Computed values

According to HISS, Cu2ZnPbSe4 [I-4] (at 6 GPa) (remark: doubtful) has a theoretical minimum direct band gap of 0.653 eV. At the r2SCAN level, AgAsOSe [P21] shows an energy separation ΔE to the next valence band of 0.02 eV. At the r2SCAN level, Sr2Pt4Zn3Ge [P-4m2] shows a germanium 4p occupation number per atom of 3.1 and an occupied Ge 4p band center relative to the Fermi level of -3.69 eV. At the r²SCAN+rVV10 with HSE06 band edges level, Rb2PtS2(001)/orthorhombic CsPbBr3(010) shows a ΔEv (Rb2PtS2 relative to CsPbBr3) of 0.112 eV and a ΔEc (Rb2PtS2 relative to CsPbBr3) of 0.855 eV.